Simulation summary

PET-MAD-S 1.6+D3(BJ) (machine-learned potential) predicts that monoclinic ZnSiO3 (zinc metasilicate) (space group C2/m) has a unit cell volume (Z = 4) of 186.5 Å³.
rev-vdW-DF2 gives trigonal ZrPt3S8 (space group P-3m1) a unit cell volume (12 atoms) of 234.5 Å³.
r²SCAN+rVV10 gives monoclinic HfW2O8 (hafnium tungstate) (space group C2/c) a volume of the conventional unit cell of 551.8 Å³, a number of atoms in the cell of 44 and a volume per atom of 12.54 Å³.
vdW-DF2 predicts that Cu3N (space group Pm-3m) has a unit-cell volume of 61.20 Å³ and a number of formula units Z of 1.
revTPSS predicts that tetragonal lanthanum oxide chloride has a volume of the conventional unit cell of 116.7 Å³, a number of formula units Z of 2 and a volume per atom of 19.45 Å³.
DFT (r2SCAN) gives chalcopyrite ZnGeAs2 (space group I-42d) a unit cell volume of 360.5 Å³ and a number of formula units Z of 4.
DFT-PBEsol predicts that Li4NbO4 (space group I4/m) has a volume of the unit cell of 189.8 Å³ and a number of atoms in the cell of 18.
r²SCAN+rVV10 predicts that orthorhombic Fr2GeAs2 (space group Ibam) has a volume of the unit cell (Z = 4) of 753.4 Å³.
r²SCAN+U gives orthorhombic Mn2FeCl6 (space group Pbcn) a unit cell volume (36 atoms) of 783.7 Å³.
PET-OMat-S (machine-learned potential) predicts that trigonal Zn3Se2Te (space group P3m1) has a volume of the unit cell (6 atoms) of 153.5 Å³.
revPBE predicts that Au (gold) has a unit cell volume of 74.23 Å³, a number of atoms in the cell of 4 and a volume per atom of 18.56 Å³.
DFT (r2SCAN) predicts that orthorhombic RbGaF4 (space group Pmmn) has a unit cell volume of 351.1 Å³, a number of formula units Z of 4 and a volume per atom of 14.63 Å³.
DFT (r2SCAN) gives titanium(IV) oxide-II a unit cell volume of 122.6 Å³ and a number of formula units Z of 4.
DFT (LDA) predicts that MgAl2O4 spinel (space group Fd-3m) has a unit cell volume (Z = 8) of 519.5 Å³.
DFT (r2SCAN) predicts that Co21Cu6Al25Ge2 (space group Pmmm) has a unit cell volume of 635.0 Å³ and a number of atoms in the cell of 54.
vdW-DF-cx gives Sn4Bi2P (space group R-3m) a unit cell volume (hexagonal axes, Z = 3) of 605.3 Å³.